{"compound": "AcGaO₃(110) surface", "space_group": "Pm-3m, cubic", "method": "band alignment in G0W0 (on r²SCAN's bands)", "remark": "about 1.2 eV less on a face of like energy", "IP (G0W0, most stable surface) [eV]": 7.84, "surface G0W0 electron affinity [eV]": 2.23}
{"compound": "LuBi2O4I", "space_group": "P4/mmm", "method": "HSE06", "theoretical direct gap Eg^dir [eV]": 2.75, "theoretical E_gap with SO coupling [eV]": 1.78, "theoretical spin-orbit-corrected direct band-gap energy [eV]": 2.02}